Computed values

r2SCAN + spin-orbit coupling run on HgAg2SiSe2S2 [Fmm2] (remark: The undoped crystal's own electrons and holes change the coefficient by 10 μV/K or more up to 10¹⁸ per cm³ at 600 K and up to 10¹⁹ at 900 K, and the second set's often at heavier doping and lower temperature too. Those values, of which some even have their sign reversed, hang on the gap, and on giving electrons and holes the same relaxation time. r2SCAN usually makes a gap too narrow. HSE06 gives these bands a gap of 1.08 eV) finished: undoped Seebeck coefficient (c, 300 K) = -771 μV/K, undoped Seebeck coefficient (c, 600 K) = -416 μV/K, undoped Seebeck coefficient (c, 900 K) = -286 μV/K
r²SCAN run on AuMoTa [P2_1/m] finished: formation energy = -0.1 eV per atom
r2SCAN+rVV10 run on CuCrSnTe4 [Imma] finished: shear modulus = 23.2 GPa, Young's modulus = 61.5 GPa, Poisson ratio = 0.32, density = 6.46 g/cm³, hydrostatic bulk modulus = 58.5 GPa, universal anisotropy index = 0.11
r2SCAN+rVV10 with HSE06 band edges run on Ama2 Sr2SnS4 (010)/Fm-3m PbS (110) heterojunction, fit 2 finished: valence offset (film less substrate) = -1.07 eV, conduction offset (film less substrate) = 2.07 eV
SCAN+rVV10 run on FeAuNi [I4mm] finished: net magnetic moment = 1.3 μB per atom
r²SCAN run on Au2La5 [C2/c], (310) surface plane (remark: perhaps lowered by a distortion) finished: surface energy = 0.9 J/m²
r²SCAN run on MgSc5Si [P-1] (remark: the magnetic order is undecided) finished: largest atomic moment = 0.47 μB, magnetisation = 0.00 T, size of the spin polarisation at Fermi level = 0.00 %, lead of parallel spins over the best other order = -4 meV per magnetic atom
r²SCAN run on CaMgIn2 [P4/mmm] finished: plasma frequency = 6.43 eV, rms Fermi velocity = 11.6 ×10⁵ m/s, resistivity times mean free path = 14.6 ×10⁻¹⁶ Ω m², lowest plasma frequency = 4.44 eV, highest plasma frequency = 7.22 eV, resistivity times mean free path along best axis = 11.9 ×10⁻¹⁶ Ω m²
r²SCAN run on benitoite-type BaSi4O9, In_Si defect (6-fold site), sublattice concentration 1/8 finished: substitution energy = 5.7 eV
r2SCAN + spin-orbit coupling run on Ni2Co7Hf3 [R-3m] finished: spin magnetisation = 0.65 T
PBE0 run on AuCa2P [R3m], in the Ba2AuP lattice finished: computed smallest direct gap = 2.476 eV
r2SCAN+rVV10 run on Y5Al3 [P63/mcm] (remark: the magnetic order is undecided) finished: largest atomic moment = 0.12 μB, magnetisation = 0.02 T, size of the spin polarisation at Fermi level = 14 %, lead of parallel spins over the best other order = 4 meV per magnetic atom
r²SCAN run on MnVB2 [Pnma] finished: field gradient Vzz (V) = 4.57 ×10²¹ V/m², field gradient's asymmetry (V) = 0.20, quadrupole coupling size (V) = 5.74 MHz, highest NQR line (V) = 1.22 MHz, field gradient Vzz (Mn) = 4.51 ×10²¹ V/m², field gradient's asymmetry (Mn) = 0.41
LAK run on GdNO5H2 [P2_1] finished: lattice constant a = 6.333 Å, lattice constant b = 3.757 Å, lattice constant c = 7.710 Å, cell angle β = 97.30 degrees
r²SCAN run on Au3La2Si3 [Pmmn] finished: volume = 21 Å³ per atom
r²SCAN run on BaEu2PtO5 [P-4b2] finished: mean on site force constant (Ba) = 73 N/m, mean on site force constant (Eu) = 166 N/m, mean on site force constant (Pt) = 445 N/m, mean on site force constant (O) = 144 N/m
B3LYP run on ordered Cd0.2Hg0.6Mg0.2Se [Imm2] finished: reflectance at 589 nm = 23.74 %, refractive index at 589 nm = 2.800, extinction coefficient at 589 nm = 0.498, refractive index at 193 nm = 2.323, extinction coefficient at 193 nm = 1.480
r²SCAN run on Li2CuO2 [Immm], at 600 K finished: median speed (heat carriers along the worst direction) = 2.6 km/s, median lifetime (heat carriers along the worst direction) = 3.9 ps
r²SCAN run on Ca4Pt3Au [P4/mmm] finished: shear modulus = 31.7 GPa, Young's modulus = 82.9 GPa, Poisson ratio = 0.31, density = 9.10 g/cm³, hydrostatic bulk modulus = 72.3 GPa, universal anisotropy index = 0.06
r²SCAN run on CeRb2O3 [C2/m] finished: mean Bader charge (Rb) = 0.81 e, mean Bader charge (Ce) = 2.28 e, mean Bader charge (O) = -1.30 e
r²SCAN run on Ga12FeHo4 [Im-3m] finished: permittivity at 633 nm (ε1) = -4.5, permittivity at 633 nm (ε2) = 27
r2SCAN with HSE06 band edges run on HgPbP14 [Pnma], interstitial H finished: zero phonon line (hole capture at charge -1) = 1.19 eV, relaxation energy (hole capture at charge -1) = 0.47 eV, mean phonon energy (hole capture at charge -1) = 56 meV, classical barrier to nonradiative capture (hole capture at charge -1) = 0.27 eV, emission peak if radiative (hole capture at charge -1) = 0.72 eV, emission width at 300 K (hole capture at charge -1) = 0.43 eV
r²SCAN run on Zn3Zr2 [P4/mbm] finished: shear modulus = 47.1 GPa, Young's modulus = 124 GPa, Poisson ratio = 0.32, density = 7.07 g/cm³, hydrostatic bulk modulus = 113 GPa, universal anisotropy index = 3.6
r²SCAN run on Ag5Al [P2/m] finished: interband ε2 (0.5 eV) = 56, interband ε2 (0.75 eV) = 50, interband ε2 (1 eV) = 34, interband ε2 (1.25 eV) = 22, interband ε2 (1.5 eV) = 16, interband ε2 (2 eV) = 7.0